Computed values

SevenNet-0+D3(BJ) (machine-learned potential) run on In2PAs (R3m) finished: unit cell volume (hexagonal axes, 12 atoms) = 321.7 Å³, volume per atom = 26.81 Å³
DFT (r2SCAN) run on spinel-type K2ZnC4N4 finished: unit cell volume = 1956 Å³, number of atoms in the cell = 88, volume per atom = 22.23 Å³
TM run on PdSrCl4 (I4/mcm) finished: unit cell volume (Z = 4) = 599.9 Å³
DFT (r2SCAN) run on Y2AsN (P4/mmm) finished: unit cell volume = 80.08 Å³, number of atoms in the cell = 4
r2SCAN+D4 run on rock-salt YS (Fm-3m) finished: unit cell volume (8 atoms) = 167.2 Å³, volume per atom = 20.90 Å³
DFT (r2SCAN) run on Ti3ZrN4O2 (Amm2) finished: unit cell volume = 299.8 Å³, number of formula units Z = 2
rev-vdW-DF2 run on Ca2AgGa (Fm-3m) finished: unit cell volume = 389.9 Å³, number of atoms in the cell = 16
r2SCAN+D3(BJ)-ATM run on Li2HgBr4 (P-42m) finished: unit cell volume (Z = 1) = 198.2 Å³
hybrid DFT (HSE06) run on InAl2Fe9 (P-3m1) finished: unit cell volume (12 atoms) = 163.2 Å³, volume per atom = 13.60 Å³
rVV10 run on K2B4O7 (P-1) finished: unit cell volume = 624.0 Å³, number of atoms in the cell = 52, volume per atom = 12.00 Å³
DFT (PBE) run on In2BAlN4 (I-42m) finished: unit cell volume = 184.7 Å³, number of atoms in the cell = 16, volume per atom = 11.54 Å³
DFT (PBE) run on Sn2Pb4Co4Dy (I-42m) finished: unit cell volume = 452.3 Å³, number of formula units Z = 2
DFT (r2SCAN) run on In14Ag3Rh13 (P4/mmm) finished: unit cell volume (Z = 1) = 503.1 Å³
r2SCAN+rVV10 run on Sn2UCl8 (C2/m) finished: unit cell volume = 665.5 Å³, number of formula units Z = 2
r2SCANh run on InSr15Ge16O48 (Fmm2) finished: unit cell volume (Z = 4) = 3514 Å³
PET-MAD-S 1.6 (machine-learned potential) run on Pt3In2Sb (Cmcm) finished: unit cell volume (24 atoms) = 488.8 Å³
DFT (r2SCAN) run on TlK2AsOS2 (Cm) finished: unit cell volume (Z = 2) = 382.3 Å³, volume per atom = 27.31 Å³
r2SCAN+rVV10 run on InCsBr2 (Amm2) finished: unit cell volume (8 atoms) = 285.8 Å³
DFT (PBEsol) run on Ta3Sb (Pm-3n) finished: unit cell volume = 143.8 Å³, number of formula units Z = 2
DFT (r2SCAN) run on Sn2Mn2SrBaSb2 (Amm2) finished: unit cell volume = 471.4 Å³, number of formula units Z = 2
PET-OMAD-S+D3(BJ) (machine-learned potential) run on HgNa2SiS2Se2 (C2) finished: unit cell volume (16 atoms) = 350.0 Å³, volume per atom = 21.88 Å³
DFT (PBE) run on CaPb3S2Se2 (R-3m) finished: unit cell volume (hexagonal axes, Z = 3) = 669.5 Å³
r2SCAN+rVV10 run on BiAgS2 (P4/mmm) finished: unit cell volume (Z = 1) = 87.64 Å³, volume per atom = 21.91 Å³
DFT (r2SCAN) run on ZrHfSc (I4mm) finished: unit cell volume (Z = 2) = 140.9 Å³, volume per atom = 23.48 Å³
DFT (PBE) run on Ba2YTaO6 (Fm-3m) finished: unit cell volume (40 atoms) = 618.0 Å³, volume per atom = 15.45 Å³
hybrid DFT (HSE06) run on Cs2SrC2O6 (R-3m) finished: unit cell volume (hexagonal axes, 33 atoms) = 600.9 Å³
HSE06+D3 run on Zn4TeS3 (Pmm2) finished: unit cell volume = 168.6 Å³, number of atoms in the cell = 8
r2SCAN+rVV10 run on SnZr2O6 (C2/m) finished: unit cell volume (Z = 2) = 223.9 Å³, volume per atom = 12.44 Å³
r2SCAN+rVV10 run on HfAg2Cs2Te4 (C222) finished: unit cell volume = 649.4 Å³, number of formula units Z = 2
DFT (LDA) run on NaHS (I4/m) finished: unit cell volume (24 atoms) = 370.3 Å³
DFT (PBE) run on Ru4ThCsAs4 (P4/mmm) finished: unit cell volume (Z = 1) = 219.2 Å³
PET-OMAD-S (machine-learned potential) run on Sn3Hg3Se4Te2 (C2/m) finished: unit cell volume (Z = 2) = 620.9 Å³